DFT results

Task: estimate the hybrid DFT (HSE06) result for Na2PtH6 (Fm-3m).
Answer: electronic permittivity 3.10, refractive index 1.76, birefringence 0.000, reflectance below the gap 0.076 and electronic polarisability 9.42 Å³ per formula unit

Q: What does r²SCAN and r²SCAN+rVV10 give for In2Te2S (C2/m) (remark: has imaginary modes)?
A: The electronic permittivity is 6.62, the refractive index is 2.57, the birefringence is 0.285, the reflectance below the gap is 0.194, the electronic polarisability is 27.0 Å³ per formula unit and the highest polar longitudinal frequency is 365 cm-1.

Task: estimate the hybrid DFT (HSE06) result for La4NS3Cl3 (P63mc, #186).
Answer: electronic permittivity 4.95, refractive index 2.23, birefringence 0.069, reflectance below the gap 0.144 and electronic polarisability 36.9 Å³ per formula unit

Task: estimate the hybrid DFT (HSE06) result for Na2CuP2O7 (C2/c).
Answer: electronic permittivity 2.44, refractive index 1.56, birefringence 0.015, reflectance below the gap 0.048 and electronic polarisability 11.8 Å³ per formula unit

Q: What does r²SCAN+U and HSE06 give for MnSnGeO5 (C2/c) (remark: has imaginary modes)?
A: The electronic permittivity is 3.57, the refractive index is 1.89, the birefringence is 0.060, the reflectance below the gap is 0.095, the electronic polarisability is 10.8 Å³ per formula unit and the highest polar longitudinal frequency is 852 cm-1.

Task: estimate the r²SCAN and r²SCAN+rVV10 result for rubidium dysprosium sulfide (RbDyS2) (R-3m, #166).
Answer: electronic permittivity 4.51, ionic permittivity 6.53, refractive index 2.12, birefringence 0.218, reflectance below the gap 0.129 and electronic polarisability 13.8 Å³ per formula unit

Task: estimate the hybrid DFT (HSE06) result for gamma-palladous chloride.
Answer: electronic permittivity 4.86, refractive index 2.20, birefringence 0.636, reflectance below the gap 0.141 and electronic polarisability 8.73 Å³ per formula unit
Measurements on it find a refractive index of 2.5 (monoclinic, at 589 nm, greatest principal value).

Q: What does hybrid DFT (HSE06) give for FeAsSe (P21/c)?
A: The electronic permittivity is 19.3, the refractive index is 4.39, the birefringence is 0.575, the reflectance below the gap is 0.396 and the electronic polarisability is 9.65 Å³ per formula unit.

Q: What does r²SCAN and HSE06 give for magnesium chromium tin selenide (MgCr2SnSe6) (R3, #146)?
A: The electronic permittivity is 11.6, the ionic permittivity is 5.43, the refractive index is 3.41, the birefringence is 0.067, the reflectance below the gap is 0.299 and the electronic polarisability is 41.3 Å³ per formula unit.

Task: estimate the hybrid DFT (HSE06) result for barium silver chromium sulfide (BaAg2CrS4) (I222, #23).
Answer: electronic permittivity 7.43, refractive index 2.73, birefringence 0.200, reflectance below the gap 0.215 and electronic polarisability 30.5 Å³ per formula unit

Task: estimate the r²SCAN and r²SCAN+rVV10 result for ZnGa2Te2S2 (P1).
Answer: electronic permittivity 7.41, ionic permittivity 3.09, refractive index 2.72, birefringence 0.191, reflectance below the gap 0.214 and electronic polarisability 28.7 Å³ per formula unit

Task: estimate the hybrid DFT (HSE06) result for Na2ZnP2O7 (disodium zinc pyrophosphate) (P42/mnm, #136).
Answer: electronic permittivity 2.35, refractive index 1.53, birefringence 0.064, reflectance below the gap 0.044 and electronic polarisability 11.3 Å³ per formula unit